DFT results

r2SCAN with spin–orbit coupling gives orthorhombic AgInHfS4 [Imma] (remark: The undoped crystal's own electrons and holes change the coefficient by 10 μV/K or more up to 10¹⁸ per cm³ at 900 K, and the second set's often at heavier doping and lower temperature too. Those values hang on the gap, and on giving electrons and holes the same relaxation time. r2SCAN usually makes a gap too narrow. HSE06 gives these bands a gap of 1.55 eV) an undoped a-axis Seebeck coefficient at 600 K of 24 uV/K, an undoped a-axis Seebeck coefficient at 900 K of 4 uV/K, a Seebeck tensor component Sbb at 600 K without doping of -529 uV/K, a Seebeck tensor component Sbb at 900 K without doping of -326 uV/K, a thermopower S (undoped, c direction, 600 K) of -481 uV/K and a thermopower S (undoped, c direction, 900 K) of -359 uV/K.
r2SCAN with spin–orbit coupling predicts that hexagonal CaAgP [P-62m] (remark: The undoped crystal's own electrons and holes change the coefficient by 10 μV/K or more up to 10¹⁸ per cm³ at 300 K, up to 10¹⁹ at 600 K and up to 10¹⁹ at 900 K, and the second set's often at heavier doping and lower temperature too. Those values hang on the gap, and on giving electrons and holes the same relaxation time. r2SCAN usually makes a gap too narrow. HSE06 gives these bands a gap of 0.18 eV) has a thermopower S (undoped, T = 300 K) of 15 uV/K, a thermopower S (undoped, T = 600 K) of 16 uV/K and a thermopower S (undoped, T = 900 K) of 14 uV/K.
HSE06 hybrid DFT predicts that rhombohedral TlNdSe2 [R-3m] has a thermopower S (undoped, T = 900 K) of 356 uV/K.
r2SCAN with spin–orbit coupling gives hexagonal CaGa2 [P63/mmc] (remark: The undoped crystal's own electrons and holes change the coefficient by 10 μV/K or more up to 10²⁰ per cm³ at 300 K, up to 10²⁰ at 600 K and up to 10²¹ at 900 K, and the second set's often at heavier doping and lower temperature too. Those values, of which some even have their sign reversed, hang on the overlap, and on giving electrons and holes the same relaxation time. r2SCAN can close a real gap. HSE06 gives these bands no gap) a thermopower S (undoped, T = 300 K) of -12 uV/K, a thermopower S (undoped, T = 600 K) of -26 uV/K and a thermopower S (undoped, T = 900 K) of -36 uV/K.
HSE06 with spin–orbit coupling gives AgHg2InTe4 [I-42m] an undoped a-axis Seebeck coefficient at 300 K of -338 uV/K, an undoped a-axis Seebeck coefficient at 600 K of -170 uV/K, an undoped a-axis Seebeck coefficient at 900 K of -120 uV/K, a thermopower S (undoped, c direction, 300 K) of -336 uV/K, a thermopower S (undoped, c direction, 600 K) of -169 uV/K and a thermopower S (undoped, c direction, 900 K) of -118 uV/K.
r2SCAN with spin–orbit coupling gives hexagonal LuPdAs [P-62m] (remark: The undoped crystal's own electrons and holes change the coefficient by 10 μV/K or more up to 10²⁰ per cm³ at 300 K, up to 10²¹ at 600 K and up to 10²¹ at 900 K, and the second set's often at heavier doping and lower temperature too. Those values, of which some even have their sign reversed, hang on the overlap, and on giving electrons and holes the same relaxation time. r2SCAN can close a real gap. HSE06 gives these bands no gap) an undoped a-axis Seebeck coefficient at 300 K of -14 uV/K, an undoped a-axis Seebeck coefficient at 600 K of -8 uV/K, an undoped a-axis Seebeck coefficient at 900 K of -9 uV/K, a thermopower S (undoped, c direction, 300 K) of -2 uV/K, a thermopower S (undoped, c direction, 600 K) of 3 uV/K and a thermopower S (undoped, c direction, 900 K) of 2 uV/K.
r2SCAN with spin–orbit coupling predicts that α-TiNBr [Pmmn] (remark: The undoped crystal's own electrons and holes change the coefficient by 10 μV/K or more up to 10¹⁸ per cm³ at 900 K, and the second set's often at heavier doping and lower temperature too. Those values hang on the gap, and on giving electrons and holes the same relaxation time. r2SCAN usually makes a gap too narrow. HSE06 gives these bands a gap of 1.61 eV) has a thermopower S (undoped, T = 600 K) of 37 uV/K and a thermopower S (undoped, T = 900 K) of 37 uV/K.
HSE06 with spin–orbit coupling predicts that rhombohedral ordered In0.5Al0.5Sb [R3m] has an undoped a-axis Seebeck coefficient at 600 K of -256 uV/K, an undoped a-axis Seebeck coefficient at 900 K of -199 uV/K, a thermopower S (undoped, c direction, 600 K) of -611 uV/K and a thermopower S (undoped, c direction, 900 K) of -393 uV/K.
r2SCAN with spin–orbit coupling predicts that trigonal Mo3Se4S2 [P3m1] (remark: The undoped crystal's own electrons and holes change the coefficient by 10 μV/K or more up to 10¹⁸ per cm³ at 600 K and up to 10¹⁹ at 900 K, and the second set's often at heavier doping and lower temperature too. Those values, of which some even have their sign reversed, hang on the gap, and on giving electrons and holes the same relaxation time. r2SCAN usually makes a gap too narrow. HSE06 gives these bands a gap of 0.83 eV) has an undoped a-axis Seebeck coefficient at 300 K of -420 uV/K, an undoped a-axis Seebeck coefficient at 600 K of -194 uV/K, an undoped a-axis Seebeck coefficient at 900 K of -114 uV/K, a thermopower S (undoped, c direction, 300 K) of 1012 uV/K, a thermopower S (undoped, c direction, 600 K) of 608 uV/K and a thermopower S (undoped, c direction, 900 K) of 513 uV/K.
r2SCAN with spin–orbit coupling gives trigonal YSiTe3 [P-31m] (remark: The undoped crystal's own electrons and holes change the coefficient by 10 μV/K or more up to 10¹⁸ per cm³ at 900 K, and the second set's often at heavier doping and lower temperature too. Those values hang on the gap, and on giving electrons and holes the same relaxation time. r2SCAN usually makes a gap too narrow. HSE06 gives these bands a gap of 1.21 eV) an undoped a-axis Seebeck coefficient at 600 K of -276 uV/K, an undoped a-axis Seebeck coefficient at 900 K of -240 uV/K, a thermopower S (undoped, c direction, 600 K) of 676 uV/K and a thermopower S (undoped, c direction, 900 K) of 564 uV/K.
HSE06 with spin–orbit coupling predicts that monoclinic CaCuScTe3 [P21/m] has a thermopower S (undoped, T = 600 K) of -38 uV/K and a thermopower S (undoped, T = 900 K) of -32 uV/K.
HSE06 with spin–orbit coupling predicts that orthorhombic GeRuSe [Pmn21] has an undoped a-axis Seebeck coefficient at 600 K of -399 uV/K, an undoped a-axis Seebeck coefficient at 900 K of -296 uV/K, a Seebeck tensor component Sbb at 600 K without doping of -222 uV/K, a Seebeck tensor component Sbb at 900 K without doping of -221 uV/K, a thermopower S (undoped, c direction, 600 K) of 726 uV/K and a thermopower S (undoped, c direction, 900 K) of 521 uV/K.